{"formula": "tetragonal BiOI (001)/cubic Ge (100) heterostructure", "xc": "r2SCAN+rVV10 with HSE06 band edges", "valence band offset (BiOI relative to Ge) [eV]": -2.72, "conduction band offset (BiOI relative to Ge) [eV]": -1.38}
{"formula": "orthorhombic Ba3P4 (010)/chalcopyrite CuInTe2 (103) heterostructure", "xc": "r2SCAN+rVV10 with HSE06 band edges", "valence band offset (Ba3P4 relative to CuInTe2) [eV]": -0.27, "conduction band offset (Ba3P4 relative to CuInTe2) [eV]": -0.03}
{"formula": "F-43m CdSe(100) on F-43m InP(100), fit 2", "xc": "r2SCAN+rVV10", "valence band offset (CdSe relative to InP) [eV]": -0.11}
{"formula": "trigonal La2O3 (0001)/cubic PbSe (111) heterostructure", "xc": "r2SCAN+rVV10 with HSE06 band edges", "valence band offset (La2O3 relative to PbSe) [eV]": -3.01}
{"formula": "R-3 CaPdF6(01-12) on P63mc ZnO(11-20)", "xc": "r2SCAN+rVV10 with HSE06 band edges", "valence band offset (CaPdF6 relative to ZnO) [eV]": -2.52, "conduction band offset (CaPdF6 relative to ZnO) [eV]": -0.608}
{"formula": "rhombohedral NaInSe2 (10-11)/rhombohedral RbTmS2 (0001) heterostructure", "xc": "r2SCAN+rVV10 with HSE06 band edges", "remark": "4f levels left out", "valence band offset (NaInSe2 relative to RbTmS2) [eV]": -0.806, "conduction band offset (NaInSe2 relative to RbTmS2) [eV]": -2.21}
{"formula": "P-3m1 BaMg2Sb2(0001) on F-43m ZnTe(111)A, fit 3", "xc": "r2SCAN+rVV10 with HSE06 band edges", "valence band offset (BaMg2Sb2 relative to ZnTe) [eV]": 0.280, "conduction band offset (BaMg2Sb2 relative to ZnTe) [eV]": -0.588}
{"formula": "cubic ZnTe (110)/hexagonal BaAgP (10-12) heterostructure", "xc": "r2SCAN+rVV10 with HSE06 band edges", "valence band offset (ZnTe relative to BaAgP) [eV]": -0.40, "conduction band offset (ZnTe relative to BaAgP) [eV]": 0.90}